{"compound": "HfZr3Co4Ni4In4", "space_group": "P-43m", "method": "PBEsol+DMFT", "electronic specific heat coefficient [mJ/(mol K²)]": 77.71}
{"compound": "LaCo2Ga", "space_group": "R-3m", "method": "PBEsol+DMFT", "electronic specific heat coefficient [mJ/(mol K²)]": 22.716}
{"compound": "MnRhSi2", "space_group": "P21, monoclinic", "system": "lattice fixed to that of MnCoSi2", "method": "PBEsol+DMFT", "electronic specific heat coefficient [mJ/(mol K²)]": 7.580}
{"compound": "LaNiGa3", "space_group": "I4mm, tetragonal", "system": "ε = +1.5% along [001], all other strain components zero", "method": "PBEsol+DMFT", "electronic specific heat coefficient [mJ/(mol K²)]": 5.840}